First-principles data

## orthorhombic Ba3In9Bi2 [Immm, No. 71]
DFT-r2SCAN results
shear modulus: 15.8 GPa
Young's modulus: 41.6 GPa
Poisson ratio: 0.32
density: 7.00 g/cm³
hydrostatic bulk modulus: 37.7 GPa
universal anisotropy index: 0.41